Calculated properties

Formula & Space group & Method & Estimated ΔE$_{Stokes}$(Eu²⁺) [eV] & Predicted full width at half maximum of Eu²⁺ emission at 300 K [meV] \\
\hline
K2SiS3 & C2/m & an estimate of the light of Eu²⁺ (r2SCAN+U ΔSCF and a learned potential's force constants for a structure that it relaxed and DFT didn't) & 0.54 & 286 \\
BaHBr & P4/nmm & an estimate of Eu²⁺'s light (r2SCAN+U ΔSCF and a learned potential's force constants) & 0.76 & 387 \\
KBr & Pm-3m & an estimate of Eu²⁺'s light (r2SCAN+U ΔSCF and a learned potential's force constants) & 0.15 & 150 \\